{"compound": "InRb3Cs2Br6", "space_group": "C2/m, No. 12", "method": "r2SCAN+rVV10", "theoretical min. direct gap [eV]": 3.62}
{"compound": "CeCoAl4", "space_group": "Pmma", "method": "r2SCAN meta-GGA", "spontaneous magnetization [T]": 0.12}
{"compound": "Cu4W", "space_group": "I4/m, No. 87", "method": "r2SCAN meta-GGA", "formation enthalpy [eV atom⁻¹]": 0.40}
{"compound": "Zr7Ba2O16", "space_group": "R-3, No. 148", "method": "r2SCAN shifted to the HSE06 gap", "direct optical absorption onset E_onset at 1 μm⁻¹ [eV]": 5.67, "theoretical absorption edge offset above Eg [eV]": 0.24, "direct optical absorption onset E_onset at 10 μm⁻¹ [eV]": 5.94, "direct optical absorption coefficient α at λ = 589 nm [per μm]": 0.00, "η_max of an ideal 0.5 μm thick solar cell (direct transitions only) [%]": 0.0}
{"compound": "Cu4MoNbTi6", "space_group": "Pmmm, No. 47", "system": "(1+1) SL", "method": "DFT (PBEsol)", "mean separation ⟨d⟩ between niobium and its 14 closest neighbors [angstrom]": 2.887}
{"compound": "Rh2La2GeSi", "space_group": "P4mm, No. 99", "method": "r2SCAN meta-GGA", "modulus of rigidity [GPa]": 34.8, "tensile modulus [GPa]": 87.2, "Poisson's ratio σ": 0.25, "density [g/cm3]": 7.44, "hydrostatic bulk modulus [GPa]": 47.1, "universal anisotropy factor AU": 3.1}
{"compound": "Y2Co2Cu", "space_group": "Immm", "method": "r2SCAN meta-GGA", "plasma energy [eV]": 2.95, "Fermi velocity vF (rms) [×10⁵ m/s]": 3.44, "ρ0 × λ [×10⁻¹⁶ Ω m²]": 20.8, "lowest free-carrier plasma energy [eV]": 2.17, "max. plasma freq. [eV]": 3.79, "resistivity–mean free path product along the best axis [×10⁻¹⁶ Ω m²]": 12.5}
{"compound": "CoLa2CaO6", "space_group": "R-3, No. 148", "method": "r2SCAN meta-GGA", "remark": "the magnetic order is undecided", "max. atomic moment [μ_B]": 0.87, "spontaneous magnetization [T]": 0.09, "ferromagnetic stabilization energy relative to the lowest competing magnetic order [meV per magnetic atom]": 0.0}